HfO<sub>2</sub> (hafnium oxide) (Pbca, No. 61) was studied in GGA-PBEsol, where its unit cell volume (Z = 8) equals 274.5 Å³ and its volume per atom equals 11.44 Å³.
PoTeSe4 (P2/m) was studied in optB88-vdW, where its unit cell volume (12 atoms) equals 348.7 Å³ and its volume per atom equals 29.05 Å³.
Within r2SCAN meta-GGA, Cd<sub>2</sub>HgZnTe<sub>4</sub> (cadmium mercury zinc telluride) (Pmm2, No. 25) is found to have a unit cell volume of 268.1 Å³ and a number of formula units Z of 1.
InAl5NSb5 (P3m1) was studied in MACE-MPA-0 (machine-learned potential), where its unit cell volume equals 330.9 Å³ and its number of formula units Z equals 1.
Within r²SCAN+D3(BJ), HfPt<sub>2</sub>S<sub>2</sub>Se<sub>4</sub> (Cm, No. 8) is found to have a unit cell volume of 393.9 Å³ and a number of atoms in the cell of 18.
Co3NiCu2 (P4mm) was studied in EAM (force field), where its unit cell volume (6 atoms) equals 68.07 Å³.
hexagonal GaTe (P6<sub>3</sub>/mmc, No. 194) was studied in PBE+D3(BJ), where its unit cell volume (Z = 4) equals 239.4 Å³ and its volume per atom equals 29.92 Å³.
Ga7NSb6 (R3m) was studied in PET-OMat-S (machine-learned potential), where its unit cell volume (hexagonal axes, 42 atoms) equals 1155 Å³.
Li2AgSn (Fm-3m) was studied in PET-OMat-S (machine-learned potential), where its unit cell volume equals 277.8 Å³ and its number of atoms in the cell equals 16.
GaPd<sub>6</sub>Te (gallium palladium telluride) (P4/mmm, No. 123) was studied in r²SCAN+SOC, where its unit cell volume (Z = 1) equals 125.3 Å³.
GeSb<sub>2</sub>Se<sub>7</sub> (P1, No. 1) was studied in r²SCAN+rVV10, where its unit cell volume equals 2318 Å³ and its number of atoms in the cell equals 80.
Within HSE06 hybrid DFT, CaMgZn<sub>2</sub>Ga intermetallic (I-4m2, No. 119) is found to have a unit cell volume of 209.5 Å³ and a number of formula units Z of 2.
Cr<sub>4</sub>RhSn<sub>3</sub>(PO<sub>4</sub>)<sub>8</sub> (Cm, No. 8) was studied in r²SCAN+U, where its unit cell volume equals 1127 Å³, its number of atoms in the cell equals 96 and its volume per atom equals 11.74 Å³.
SnGeO<sub>4</sub> (P2<sub>1</sub>/c, No. 14) was studied in rigid-ion Morse (force field), where its unit cell volume equals 119.9 Å³ and its number of formula units Z equals 2.
Sc<sub>3</sub>Pt<sub>2</sub>Ag<sub>3</sub> intermetallic (P-62m, No. 189) was studied in MACE-MPA-0 (machine-learned potential), where its unit cell volume (Z = 1) equals 155.4 Å³ and its volume per atom equals 19.43 Å³.
Within PBE0, cubic Laves phase CaAl<sub>2</sub> is found to have a unit cell volume of 513.1 Å³, a number of atoms in the cell of 24 and a volume per atom of 21.38 Å³.
Gd<sub>6</sub>TeO<sub>12</sub> (R-3, No. 148) was studied in r2SCAN meta-GGA, where its unit cell volume (hexagonal axes, Z = 3) equals 808.8 Å³.
Within HSE06+D3, Sn<sub>2</sub>MoO<sub>4</sub> (tin molybdenum oxide) (P4<sub>2</sub>/m, No. 84) is found to have a unit cell volume of 414.7 Å³, a number of formula units Z of 4 and a volume per atom of 14.81 Å³.
Within r2SCAN meta-GGA, Ag3In4AsS6 (R3) is found to have a unit cell volume (hexagonal axes) of 1058 Å³ and a number of atoms in the cell of 42.
Pb<sub>4</sub>S<sub>2</sub>SeTe (R-3m, No. 166) was studied in HSE06 hybrid DFT, where its unit cell volume (hexagonal axes, 24 atoms) equals 698.8 Å³ and its volume per atom equals 29.12 Å³.
Ca<sub>4</sub>GeSe<sub>5</sub> (I4, No. 79) was studied in r²SCAN+rVV10, where its unit cell volume (Z = 2) equals 508.2 Å³.
Within r2SCAN meta-GGA, C54 TiSi<sub>2</sub> (Fddd, No. 70) is found to have a unit cell volume (24 atoms) of 335.0 Å³.
Within LAK, CdPb<sub>4</sub>S<sub>3</sub>Se<sub>2</sub> (I4/mmm, No. 139) is found to have a unit cell volume of 573.5 Å³, a number of formula units Z of 2 and a volume per atom of 28.67 Å³.
Within revTPSS, HfTi2MoN4 (P3m1) is found to have a unit cell volume of 81.10 Å³ and a number of formula units Z of 1.
SrZnCdF6 (P312) was studied in r2SCAN meta-GGA, where its unit cell volume (Z = 1) equals 138.2 Å³.
MgO (magnesium oxide) (Fm-3m, No. 225) was studied in GGA-PBEsol, where its unit cell volume equals 75.04 Å³ and its number of atoms in the cell equals 8.
Within PET-OMat-S (machine-learned potential), Ta<sub>2</sub>NiAl<sub>3</sub> intermetallic (P6<sub>3</sub>/mmc, No. 194) is found to have a unit cell volume of 177.3 Å³, a number of formula units Z of 2 and a volume per atom of 14.78 Å³.
Within PET-MAD-S 1.6 (machine-learned potential), GeSc<sub>2</sub>S<sub>4</sub> (C2/m, No. 12) is found to have a unit cell volume of 301.7 Å³ and a number of formula units Z of 2.
Within HSE06+D3, SmScS<sub>3</sub> (samarium scandium sulfide) (Pnma, No. 62) is found to have a unit cell volume of 399.6 Å³, a number of atoms in the cell of 20 and a volume per atom of 19.98 Å³.
Na<sub>4</sub>Zn<sub>2</sub>GeSi (Amm2, No. 38) was studied in r2SCAN meta-GGA, where its unit cell volume equals 364.0 Å³ and its number of formula units Z equals 2.
Within GGA-PBEsol, CoPt<sub>2</sub>Si<sub>6</sub> (cobalt platinum silicide) (Immm, No. 71) is found to have a unit cell volume (Z = 2) of 263.5 Å³ and a volume per atom of 14.64 Å³.
Cu<sub>2</sub>Co<sub>3</sub>Se<sub>4</sub> (copper cobalt selenide) (P-4m2, No. 115) was studied in r2SCAN meta-GGA, where its unit cell volume equals 174.1 Å³ and its number of atoms in the cell equals 9.